Calculated properties

MnN2Se2 (space group C2/m, monoclinic); r2SCAN+rVV10; average phonon wavenumber: 289 cm^-1; Θ_D from the first moment of the phonon DOS: 555 K; maximum phonon gap: 2091 cm^-1; zero-point energy: 53.8 meV per atom; heat capacity per unit mass at constant volume and 298 K: 0.461 J/(g K)
Ca2SiS4 (space group P2_1, monoclinic); r2SCAN shifted to the HSE06 gap; index of refraction along b at a wavelength of 589 nm: 2.23; refractive index at 589 nm for light polarized along c: 2.26; RI (589 nm, ⊥ bc plane): 2.27
Ca2Ag2F7 (space group C2/m); r2SCAN meta-GGA; volume magnetization μ_0M: 0.057 T
Zr2ThF12 (space group C2/m, monoclinic), mobile holes (h⁺); r2SCAN + SOC (remark: The holes are so heavy that they may hop rather than move in bands, which the calculation assumes); peak thermoelectric power factor per relaxation time at room temperature: 7.9 ×10¹⁰ W/(m K² s); peak thermoelectric power factor per relaxation time at 600 K: 7.1 ×10¹⁰ W/(m K² s); peak thermoelectric power factor per relaxation time at 900 K: 6.3 ×10¹⁰ W/(m K² s)
Cd2Al2Se3Te2 (space group P-3m1), -1.5% biaxial strain in the (0001) plane; rev-vdW-DF2; cell volume per atom: 27.0 Å³/atom
C6H4N2O4 (space group P2_1/c, monoclinic), pressurized to 1.5 GPa; rVV10 (remark: doubtful); effective mass of electrons: 2.75 m_0
Sr8O7 (space group Fm-3m, cubic); r2SCAN+rVV10; cell volume per atom: 18.7 Å³/atom
InPd6Sb (space group P4/mmm, tetragonal); r2SCAN meta-GGA; D(E_F): 0.16 per eV per atom
VW7 (space group P4/mmm); DFT (PBEsol); cell volume per atom: 15.3 Å³/atom
Pb6SSe5 (space group C2/m, monoclinic), (100) plane strained biaxially by -0.5%; PET-OMat-S (machine-learned potential); lowest q = 0 optical phonon frequency ν_opt (minus sign if imaginary): 15.44 cm^-1
GaVZr (space group I4/mmm, tetragonal), using the ZrVSn cell parameters; r2SCAN meta-GGA; lowest q = 0 optical phonon frequency ν_opt (minus sign if imaginary): 91.83 cm^-1
PtThSi (space group I4_1md, tetragonal); r2SCAN meta-GGA; real permittivity ε′ at 633 nm: 6.2; imaginary part of the dielectric function at 633 nm: 13
BeHg2Te2Se (space group Cm); mBEEF (remark: doubtful: it includes the strain energy of another functional's geometry); E_f: -0.23 eV atom⁻¹
Cu2AgPS4 (space group Pmn2_1, orthorhombic), Pd_Cu, x_Pd = 6.25%; r2SCAN+D3(BJ); net magnetic moment of the simulation cell (spin only): 1 μ_B; maximum local spin moment: 0.412 μ_B
KMnCl3 (space group Pm-3m), at 2 GPa; DFT (PBEsol); direction-averaged hole mass m_h (harmonic mean): 0.922 m_0; maximum local spin moment: 4.205 μ_B [expt.: KMnCl3 (β, Pnma) at ambient pressure: ordered moment = 3.78 μB (for Mn, spiral magnetic structure)]
NbPd3(112) contact to cubic BN(110); r2SCAN+rVV10 with HSE06 band edges (remark: this method failed a lab check: a barrier's change between two metals on one substrate); electron Schottky barrier: 2.94 eV; hole Schottky barrier: 2.85 eV
NiCoSeS3 (space group P21); r2SCAN meta-GGA; volumetric mass density: 5.25 g/cm³; energy above the convex hull of competing phases: 34 meV per atom; cohesive energy: 3.85 eV atom⁻¹; total density of states (TDOS) at E_F: 0.24 per eV per atom
Ti3SBr6Cl (space group P3m1, trigonal); r2SCAN+U+rVV10; minimum Ti–S interatomic distance: 2.41 angstrom; minimum Ti–Br interatomic distance: 2.59 angstrom; minimum Ti–Cl interatomic distance: 2.59 angstrom
IrRuCoTa (space group Pmmm, orthorhombic); r2SCAN meta-GGA; magnetic moment per atom: 0.00 μ_B/atom
ZrCu2Se2S (space group C2/m, monoclinic); r2SCAN meta-GGA; size of the S NMR quadrupolar coupling C_Q: 8.27 MHz; highest nuclear quadrupole resonance frequency of sulfur: 4.37 MHz
C14H14Cl2N4Zn (space group P2_1, monoclinic); r2SCAN+rVV10; ΔE_hull: 222 meV per atom; cohesive energy: 4.81 eV atom⁻¹; volumetric mass density: 1.72 g/cm³
Fm-3m Ag(100) on Pnma SrZrO3(010); r2SCAN+rVV10; shortest film–substrate distance: 2.35 angstrom; interfacial dipole: 1.04 eV
Sn6Mg5Ca (space group C2/m, monoclinic); r2SCAN meta-GGA; free-carrier plasma frequency: 5.09 eV; RMS Fermi velocity: 9.73 ×10⁵ m/s; product of electrical resistivity ρ and carrier mean free path λ: 19.8 ×10⁻¹⁶ Ω m²; ħω_p,min: 2.09 eV; ħω_p (max): 6.38 eV; resistivity × MFP along the best axis: 12.7 ×10⁻¹⁶ Ω m²
In5Pd6Zr (space group Immm, orthorhombic); r2SCAN meta-GGA; reflectivity (450 nm): 47 %; reflectivity (550 nm): 56 %; reflectivity (633 nm): 59 %; reflectivity (650 nm): 60 %
Mn3LaSr2O9 (space group C2/c, monoclinic); r2SCAN+U; elastic constant C11: 324 GPa; elastic constant C12: 106 GPa; elastic constant C13: 110 GPa; elastic constant C22: 303 GPa; elastic constant C23: 98.8 GPa; elastic constant C33: 318 GPa
KLiMnCO7P (space group P2_1, monoclinic); r2SCAN+U; hole eff. mass (b direction): 4.8 m_0; m_h* (∥ a): 31 m_0
zircon-type HoAsO4, electrons as charge carriers; HSE06 hybrid DFT; 900 K Seebeck coefficient when doped to 1e+18 carriers per cubic centimeter: -533 μV/K; 900 K Seebeck coefficient when doped to 1e+19 carriers per cubic centimeter: -336 μV/K; 900 K Seebeck coefficient when doped to 1e+20 carriers per cubic centimeter: -155 μV/K
Ga2PtSrSi (space group Fmm2, orthorhombic); DFT (PBEsol); cell volume per atom: 19.6 Å³/atom
Rh2Nb (space group Cmmm, orthorhombic); r2SCAN meta-GGA; cell volume per atom: 14.9 Å³/atom
V2TiC2 (space group R-3m, rhombohedral); AM05; cell volume per atom: 10.4 Å³/atom
Co2KF6 (space group C2/m, monoclinic); r2SCAN+U; effective electron mass in the b direction: 3.9 m_0
Mn3PSe8 (space group R-3m); r2SCAN+rVV10; Mn-site V_zz: -0.99 ×10²¹ V/m²; electric field gradient asymmetry η at the manganese nucleus: 0.55; size of the Mn NMR quadrupolar coupling C_Q: 7.91 MHz; highest nuclear quadrupole resonance frequency of manganese: 2.26 MHz; P-site V_zz: 0.088 ×10²¹ V/m²; electric field gradient asymmetry η at the phosphorus nucleus: 0.00